Simulation summary

cubic BaSnO₃(100) on top of cubic BaZrO₃(100) | r2SCAN+rVV10 with HSE06 band edges | E_v(BaSnO₃) - E_v(BaZrO₃): -0.25 eV | E_c(BaSnO₃) - E_c(BaZrO₃): -2.35 eV
Pm-3m Rb3AuO(110) on Fm-3m Rb2O(110) | r2SCAN+rVV10 with HSE06 band edges | E_v(Rb₃AuO) - E_v(Rb₂O): -0.0306 eV | E_c(Rb₃AuO) - E_c(Rb₂O): -1.80 eV
cubic ZnS(100) on top of tetragonal Ba₄Sb₂O(001) | r2SCAN+rVV10 with HSE06 band edges | E_v(ZnS) - E_v(Ba₄Sb₂O): -2.00 eV | E_c(ZnS) - E_c(Ba₄Sb₂O): 0.45 eV
orthorhombic Sr₃Sn₂O₇(100) on top of tetragonal BaTe₃(001) | r2SCAN+rVV10 with HSE06 band edges | E_v(Sr₃Sn₂O₇) - E_v(BaTe₃): -0.81 eV | E_c(Sr₃Sn₂O₇) - E_c(BaTe₃): 1.94 eV
monoclinic La₂Si₂O₇(011) on top of tetragonal SnO(001) | r2SCAN+rVV10 with HSE06 band edges | E_v(La₂Si₂O₇) - E_v(SnO): -1.59 eV | E_c(La₂Si₂O₇) - E_c(SnO): 5.11 eV
tetragonal CaO₂(001) on top of monoclinic La₂SiO₅(100) | r2SCAN+rVV10 with HSE06 band edges | E_v(CaO₂) - E_v(La₂SiO₅): 0.41 eV
cubic K₃OI(100) on top of tetragonal Rb₂HgO₂(110) | r2SCAN+rVV10 with HSE06 band edges | E_v(K₃OI) - E_v(Rb₂HgO₂): 1.83 eV | E_c(K₃OI) - E_c(Rb₂HgO₂): 0.79 eV
cubic CaF₂(110) on top of tetragonal SnO₂(110), lattice match 2 | r2SCAN+rVV10 with HSE06 band edges | E_v(CaF₂) - E_v(SnO₂): -1.79 eV | E_c(CaF₂) - E_c(SnO₂): 4.85 eV
orthorhombic RbO(011) on top of tetragonal AgAlTe₂(101), lattice match 3 | r2SCAN+rVV10 with HSE06 band edges | E_v(RbO) - E_v(AgAlTe₂): 0.612 eV | E_c(RbO) - E_c(AgAlTe₂): 2.15 eV
cubic PbTe(100) on top of tetragonal PtS(101) | r2SCAN+rVV10 with HSE06 band edges | E_v(PbTe) - E_v(PtS): 0.47 eV
trigonal Sm₂O₂S(011̄1) on top of TiO₂(100) (P4₂/mnm) | r2SCAN+rVV10 with HSE06 band edges (remark: 4f levels left out) | E_v(Sm₂O₂S) - E_v(TiO₂): 1.53 eV | E_c(Sm₂O₂S) - E_c(TiO₂): 2.08 eV
P63/mmc BN(0001) on P3121 BaZnO2(10-10) | r2SCAN+rVV10 with HSE06 band edges | E_v(BN) - E_v(BaZnO₂): 0.38 eV | E_c(BN) - E_c(BaZnO₂): 1.91 eV
Fm-3m Mg2Ge(110) on F-43m NbRuSb(110) | r2SCAN+rVV10 with HSE06 band edges | E_v(Mg₂Ge) - E_v(NbRuSb): 0.31 eV | E_c(Mg₂Ge) - E_c(NbRuSb): -0.26 eV
tetragonal InGaSb₂(112) [zincblende (110)] on top of cubic CdSe(110), lattice match 2 | r2SCAN+rVV10 with HSE06 band edges (remark: not checked against measurements) | E_v(InGaSb₂) - E_v(CdSe): 1.49 eV | E_c(InGaSb₂) - E_c(CdSe): 0.21 eV
orthorhombic Ag₂BaSnSe₄(001) on top of cubic NaBr(110) | r2SCAN+rVV10 with HSE06 band edges | E_v(Ag₂BaSnSe₄) - E_v(NaBr): 2.87 eV | E_c(Ag₂BaSnSe₄) - E_c(NaBr): -1.59 eV
Fm-3m CaS(100) on P4/nmm BaHfN2(001), fit 2 | r2SCAN+rVV10 with HSE06 band edges | E_v(CaS) - E_v(BaHfN₂): -2.56 eV | E_c(CaS) - E_c(BaHfN₂): -1.31 eV